With r2SCAN+rVV10, we obtain for Ba₄TeSe₃ (Pmmm) an elastic stiffness constant C44 of 14.6 GPa, an elastic stiffness constant C55 of 39.1 GPa and an elastic stiffness constant C66 of 14.7 GPa. With r²SCAN, we obtain for Sr₂Cr₃As₂O₂ (I4/mmm) a heat of formation of -1.56 eV/atom.